{"formula": "NbVP", "sg": "P-62m, hexagonal", "xc": "r²SCAN", "CIELAB lightness L*": 83, "colour parameter a*": -1, "CIE 1976 b* coordinate": 3, "C* (CIELAB color)": 4}
{"formula": "FeSn3", "sg": "Cmce, orthorhombic", "xc": "r²SCAN", "ρ × λ (worst axis) [×10⁻¹⁶ Ω m²]": 23.6, "transport spin polarization [%]": 74}
{"formula": "Y4AgZnAl2", "sg": "R-3m, rhombohedral", "xc": "r²SCAN", "volume [Å³ per atom]": 23.6}
{"formula": "C4H8BrNO2", "sg": "P2_12_12_1, orthorhombic", "xc": "r2SCAN+rVV10", "size of the Br NMR quadrupolar coupling C_Q [MHz]": 40.7, "maximum bromine nuclear quadrupole resonance (NQR) frequency [MHz]": 22.5}
{"formula": "MgSnS2", "sg": "P4/nmm, tetragonal", "case": "with the lattice vectors of MgSnSe2", "xc": "N12-SX", "589 nm reflectivity [%]": 35.51, "optical constant n at 589 nm": 3.892, "optical constant n at 193 nm": 1.983, "k at 193 nm": 1.705}
{"formula": "YAP (YAlO3)", "case": "CB electrons", "xc": "HSE06 with spin–orbit coupling", "thermoelectric power at 300 K and a carrier density of 1e+18 cm⁻³ [μV K⁻¹]": -625, "thermoelectric power at 300 K and a carrier density of 1e+19 cm⁻³ [μV K⁻¹]": -427, "thermoelectric power at 300 K and a carrier density of 1e+20 cm⁻³ [μV K⁻¹]": -230, "thermoelectric power at 300 K and a carrier density of 1e+21 cm⁻³ [μV K⁻¹]": -64}
{"formula": "amorphous In2O3–SiO2–Al2O3 (76.1 mol% In2O3, 16.5 mol% SiO2, 7.3 mol% Al2O3)", "xc": "r2SCAN with HSE06's shift", "remark": "a learned potential made the glass", "index of refraction (n) for 633 nm light": 2.041}
{"formula": "YRuIn3", "sg": "Pm-3m, cubic", "xc": "r²SCAN", "interband imaginary permittivity ε″ at 0.5 eV": 34, "interband imaginary permittivity ε″ at 0.75 eV": 24, "interband imaginary permittivity ε″ at 1 eV": 18, "interband imaginary permittivity ε″ at 1.25 eV": 25, "interband imaginary permittivity ε″ at 1.5 eV": 30, "interband imaginary permittivity ε″ at 2 eV": 23}